Calculated properties

DFT (r2SCAN) run on Ti3Ru in Immm finished: unit cell volume = 125.4 Å³, number of atoms in the cell = 8